NiFe₂Mo (space group I4̄m2) by DFT (r2SCAN) -> modulus of rigidity 75.9 GPa, Young's modulus of elasticity 202 GPa, Poisson ratio 0.33, crystallographic density Dx 9.08 g/cm^3, bulk modulus 200 GPa, universal anisotropy 1.9
Al₂₀V₂Y (space group Fd3̄m) by DFT (r2SCAN) -> modulus of rigidity 63.4 GPa, Young's modulus of elasticity 157 GPa, Poisson ratio 0.24, crystallographic density Dx 3.25 g/cm^3, bulk modulus 101 GPa, universal anisotropy 0.06